Simulation summary

Q: What does r²SCAN+rVV10 give for PbO (space group Pnma)?
A: The monolayer EA is 2.20 eV, the overall nucleus-to-nucleus thickness of the 2D sheet is 2.77 Å, the bulk layer spacing d is 6.03 Å and the min. interlayer contact length is 3.85 Å.

Q: What does r2SCAN meta-GGA give for CoNi2Ga (space group P4/mmm)?
A: The lowest q = 0 optical phonon frequency ν_opt (minus sign if imaginary) is 173.7 1/cm.

Task: estimate the r²SCAN+rVV10 result for IrNi (space group Pmmn) (on the lattice of IrRh).
Answer: N(E) within ~0.2 eV of EF 1.420 states/eV per atom, mean magnitude of the group velocity on the Fermi surface 2.525 10⁵ m/s, Drude plasma energy ħω_p averaged over directions 4.988 eV and directionally averaged resistivity–mean free path product 7.002 10⁻¹⁶ Ω m²

Q: What does r2SCAN meta-GGA give for CaZn2GaAl (space group I-4m2)?
A: The theoretical band-gap energy is 0.00 eV.

Task: estimate the r²SCAN with HSE06 band edges result for Ag on the Cd site in Ag2CdO4 (space group I4_1/a).
Answer: emission linewidth at room temperature for electron capture by the +1 charge state 0.28 eV

Q: What does optB88-vdW give for pyrite-type NiS2 (space group Pa-3)?
A: The C33 is 152 GPa, the C44 is 54.8 GPa and the C66 is 54.8 GPa.

Q: What does LDA (VWN)+SOC give for Y2NiMg (space group P4/mmm) (on the lattice of Y2NiZn) (remark: doubtful)?
A: The mean magnitude of the group velocity on the Fermi surface is 3.774 10⁵ m/s.

Q: What does TPSS give for Ni2CuGa (space group P4/mmm) (on the lattice of Ni2CuSn)?
A: The net spin moment is 0.00 μ_B/atom.

Q: What does HSE06 hybrid DFT give for interstitial S (S_i) diffusion in wurtzite BeO (q=-2)?
A: The barrier to long-range migration in three dimensions is 3.60 eV.

Q: What does DD-RSH-CAM give for pyrochlore Ca2Ta2O7 (+0.5% uniaxial strain along [110])?
A: The theoretical band-gap energy is 4.55 eV.

Q: What does DFT (PBEsol) give for GaAlTe2 (space group Pnma)?
A: The lowest q = 0 optical phonon frequency ν_opt (minus sign if imaginary) is 17.43 1/cm.

Task: estimate the GAM result for MgPdCuGe (space group F-43m).
Answer: lowest q = 0 optical phonon frequency ν_opt (minus sign if imaginary) 134.1 1/cm

Task: estimate the r²SCAN+rVV10 result for BaPuO2(TeO3)2 (space group C2/m).
Answer: distance to the convex hull 109 meV/atom, E_coh 4.92 eV/atom, ρ 6.34 g/cm³ and formation energy per atom including spin-orbit coupling -2.136 eV/atom

Task: estimate the r2SCAN meta-GGA result for antifluorite Mg2Si (+2.4% uniaxial strain along [111]).
Answer: ΔE vs. the undeformed cell 4.273 meV/atom and uniaxial stress σ (positive in tension) 2.649 GPa

Q: What does HISS give for KLiMg3O4 (space group Cm)?
A: The lowest q = 0 optical phonon frequency ν_opt (minus sign if imaginary) is 112.4 1/cm.

Q: What does DFT (PBEsol) give for face-centered cubic Ru (+1% biaxial strain in the (111) plane, other dimensions held)?
A: The N(E) within ~0.2 eV of EF is 1.082 states/eV per atom, the mean magnitude of the group velocity on the Fermi surface is 6.755 10⁵ m/s, the ΔE vs. the undeformed cell is 6.389 meV/atom and the mean in-plane normal stress in the tension-positive convention is 7.976 GPa.

Q: What does r2SCAN meta-GGA give for Y2Mo3Si4 (space group P2_1/c)?
A: The atomic volume is 16.8 Å³ per atom.

Task: estimate the r²SCAN+rVV10 with HSE06 band edges result for a P substitutional on S in cinnabar (HgS) (space group P3_221).
Answer: transition level ε(3+/2+) measured from the VBM 0.35 eV, transition level ε(3+/2+) measured down from the CBM 1.86 eV, transition level ε(2+/+) measured from the VBM 0.47 eV, transition level ε(2+/+) measured down from the CBM 1.74 eV, transition level ε(+/0) measured from the VBM 0.75 eV and transition level ε(+/0) measured down from the CBM 1.46 eV

Q: What does r²SCAN + spin-orbit coupling give for K2NiTe2 (space group Immm)?
A: The SOC-induced valence-band spin splitting is 0.00 meV, the linear-in-k valence-band spin-splitting parameter is 0.00 eV Å, the conduction-band spin splitting Δc is 0.00 meV and the conduction-band spin-splitting coefficient α is 0.00 eV Å.

Task: estimate the r²SCAN+rVV10 result for InAsSe (space group Pnma).
Answer: a-axis lattice thermal conductivity at room temperature (r2SCAN, phonon BTE) 4.16 W/(m·K), lattice thermal conductivity along the b axis at room temperature (BTE, r2SCAN) 10.81 W/(m·K), phonon thermal conductivity along the c axis at room temperature from r2SCAN Boltzmann transport calculations 0.94 W/(m·K), phonon mean-free-path at a normalised accumulated thermal conductivity of 0.5 at room temperature (Peierls–Boltzmann equation, r²SCAN) 49.2 nm, κL (avg., isotopically pure, 300 K, r2SCAN-BTE) 5.34 W/(m·K) and r2SCAN BTE 4ph share of heat-carrying phonon scattering at room temperature 10.0 %

Q: What does r2SCAN meta-GGA give for V2Mn3Ga (space group P-3m1)?
A: The atomic volume is 13.5 Å³ per atom.

Task: estimate the r²SCAN+rVV10 with HSE06 band edges result for O on P's site in Cd2Sn2SbP3 (space group C2) (site 2b at 0 0.77 0.5, in the growth that favours it most) (remark: further charges may be stable).
Answer: E_form (EF at midgap) 1.72 eV

Task: estimate the r²SCAN+rVV10 result for BaAu2SnSe3S (space group P1) (at 300 K).
Answer: median group velocity of heat-carrying phonons along the direction of highest thermal conductivity 0.98 km/s and median τ of heat-carrying phonons along the κ_max direction 10 ps

Task: estimate the r²SCAN with HSE06 band edges result for a B vacancy defect in BiBO3 (space group P2_1/c).
Answer: zero-phonon energy for electron capture at a centre of charge -1 2.85 eV, Franck–Condon relaxation energy on electron trapping by the -1 charge state 2.65 eV, average phonon energy for electron capture in charge state -1 31 meV, lower bound on the Huang–Rhys factor S for electron capture in charge state -1 86.2 and classical nonradiative multiphonon (NMP) barrier for electron capture in charge state -1 0.00 eV